DFT results

Compound  Method  Remark  Thermoelectric power (TEP) at room temperature [uV/K]
W-Cu amorphous alloy (41 at.% Cu, balance W)  r2SCAN  a learned potential made the glass; not converged  -0.4
W-Si amorphous alloy (33 at.% Si, balance W)  r2SCAN  a learned potential made the glass; not converged  -1.9
WZr amorphous alloy  r2SCAN  a learned potential made the glass; not converged  1.9
amorphous Ti51Hf26Nb18Al5  r2SCAN  a learned potential made the glass; some cells are partly ordered; not converged  2.0
Ca-Ti-La amorphous alloy (20 at.% Ti and 12 at.% La, balance Ca)  r2SCAN  a learned potential made the glass; the alloy has partly unmixed; some cells are partly ordered; not converged  0.5